First-principles data

Sc2Re2B2C in C2/m, monoclinic | r2SCAN | unit cell volume: 177.9 Å³ | number of atoms in the cell: 14